* tetragonal FeRh₄CuAl₂ in P4/mmm, #123: r2SCAN shear modulus μ 99.3 GPa, Young's modulus E 258 GPa, Poisson's ratio σ 0.30, density ρ 9.26 g/cm^3, bulk modulus B 215 GPa, universal elastic anisotropy (A_U) 0.38
* triclinic CsBaFe₂Br₈ in P1, #1: r2SCAN+U+rVV10 net magnetic moment μ 0.00 μB per atom
* orthorhombic YAlSi in Cmcm, #63, (010)-oriented surface, terminated by half a layer of Al, with Si beneath: r2SCAN vertical relaxation of surface aluminum (negative towards the centre of the slab) -0.34 Å
* CsLi2Ca2Br7 in I4/mmm: r2SCAN+rVV10 average volume per atom 29.9 Å³/atom